- rhombohedral CdPSe<sub>3</sub> (R-3, No. 148): LDA lowest Γ-point phonon frequency excluding acoustic modes (imaginary reported as negative) 31.75 cm-1
- Na2Ga2TeSe3 (No. 5): r²SCAN lowest Γ-point phonon frequency excluding acoustic modes (imaginary reported as negative) 50.07 cm-1
- cubic InHgF<sub>3</sub> (Pm-3m, No. 221): LDA lowest Γ-point phonon frequency excluding acoustic modes (imaginary reported as negative) -125.4 cm-1
- orthorhombic ordered Sn<sub>0.5</sub>Ge<sub>0.25</sub>Si<sub>0.25</sub> (Pmm2, No. 25): GGA-PBEsol lowest Γ-point phonon frequency excluding acoustic modes (imaginary reported as negative) 48.29 cm-1
- trigonal ordered W<sub>0.5</sub>Mo<sub>0.5</sub>SiC<sub>2</sub> (P3m1, No. 156): MACE-MPA-0 (machine-learned potential) lowest Γ-point phonon frequency excluding acoustic modes (imaginary reported as negative) -64.94 cm-1
- monoclinic Sr<sub>5</sub>MgS<sub>6</sub> (C2/m, No. 12), with the lattice vectors of Ca<sub>5</sub>MgS<sub>6</sub>: GGA-PBEsol lowest Γ-point phonon frequency excluding acoustic modes (imaginary reported as negative) 112.5 cm-1, average ε<sub>∞</sub> 5.485, n<sub>∞</sub> (orientational average) 2.342
- hexagonal Lu<sub>4</sub>SnC<sub>2</sub>Sb (P-6m2, No. 187): GGA-PBEsol lowest Γ-point phonon frequency excluding acoustic modes (imaginary reported as negative) 40.74 cm-1
- tetragonal B<sub>2</sub>PN (I-42d, No. 122): LDA lowest Γ-point phonon frequency excluding acoustic modes (imaginary reported as negative) 397.8 cm-1, average ε<sub>∞</sub> 7.718, n<sub>∞</sub> (orientational average) 2.778, optical anisotropy Δn (n<sub>e</sub> − n<sub>o</sub>) -0.005
- trigonal ordered Mg<sub>0.25</sub>Zn<sub>0.75</sub>Se<sub>0.5</sub>Te<sub>0.5</sub> (P3m1, No. 156), (0001)-plane biaxial strain: -3.6%, cell clamped out of plane: vdW-DF2 lowest Γ-point phonon frequency excluding acoustic modes (imaginary reported as negative) 27.77 cm-1
- monoclinic ordered Cs<sub>1.5</sub>Rb<sub>0.5</sub>CuP (Pm, No. 6), (100) biaxial strain, ε = -3.6%: GGA-PBEsol lowest Γ-point phonon frequency excluding acoustic modes (imaginary reported as negative) 42.64 cm-1
- monoclinic Ga<sub>4</sub>AlAs<sub>3</sub>N<sub>2</sub> (C2, No. 5), at a pressure of 8 GPa: PET-OMAD-S (machine-learned potential) lowest Γ-point phonon frequency excluding acoustic modes (imaginary reported as negative) 103.1 cm-1
- tetragonal Pt<sub>4</sub>Ag<sub>3</sub> (I4/mmm, No. 139): PET-OMat-S (machine-learned potential) lowest Γ-point phonon frequency excluding acoustic modes (imaginary reported as negative) 35.69 cm-1
- In4AlAs3Sb2 (R3m), -1.5% biaxial strain in the (0001) plane: r²SCAN lowest Γ-point phonon frequency excluding acoustic modes (imaginary reported as negative) 28.25 cm-1
- orthorhombic Lu<sub>2</sub>Pd<sub>2</sub>Si (Immm, No. 71): GGA-PBEsol lowest Γ-point phonon frequency excluding acoustic modes (imaginary reported as negative) 93.22 cm-1
- hexagonal Zr<sub>2</sub>Se (P6<sub>3</sub>/mmc, No. 194), (11-20) biaxial strain, ε = +1%: GFN1-xTB (tight binding) (remark: doubtful: it relaxed to a cell whose proportions differ from the given one's by over 8%) lowest Γ-point phonon frequency excluding acoustic modes (imaginary reported as negative) 30.22 cm-1
- AgFeO2 (I-42d): GGA-PBEsol lowest Γ-point phonon frequency excluding acoustic modes (imaginary reported as negative) 26.50 cm-1
- FePtPdNi5 (P4/mmm): EAM (force field) lowest Γ-point phonon frequency excluding acoustic modes (imaginary reported as negative) 94.27 cm-1
- tetragonal Ti<sub>2</sub>W (I4/mmm, No. 139), (001) biaxial strain, ε = +3%: SevenNet-0 (machine-learned potential) lowest Γ-point phonon frequency excluding acoustic modes (imaginary reported as negative) 97.86 cm-1
- beta-InCl (Cmcm): r²SCAN lowest Γ-point phonon frequency excluding acoustic modes (imaginary reported as negative) 21.63 cm-1
- tetragonal Ca<sub>5</sub>Sb<sub>2</sub>OTe (P4/mmm, No. 123): r²SCAN lowest Γ-point phonon frequency excluding acoustic modes (imaginary reported as negative) 48.71 cm-1
- tetragonal Ga<sub>4</sub>BAs<sub>5</sub> (I-4m2, No. 119), +2% strain along [100], no Poisson relaxation: CHGNet 0.3.0 (machine-learned potential) lowest Γ-point phonon frequency excluding acoustic modes (imaginary reported as negative) -73.32 cm-1
- rhombohedral BaS<sub>2</sub>O<sub>6</sub> (R3, No. 146), with the lattice vectors of CaS<sub>2</sub>O<sub>6</sub>: HSE06+D3(BJ) lowest Γ-point phonon frequency excluding acoustic modes (imaginary reported as negative) 47.59 cm-1
- orthorhombic VWRhPt (Pmmm, No. 47): PET-OMat-S (machine-learned potential) lowest Γ-point phonon frequency excluding acoustic modes (imaginary reported as negative) 86.95 cm-1
- rhombohedral ordered Si<sub>0.5</sub>Ge<sub>0.5</sub> (R-3m, No. 166), (11-20) biaxial strain, ε = +3%: r²SCAN lowest Γ-point phonon frequency excluding acoustic modes (imaginary reported as negative) 61.40 cm-1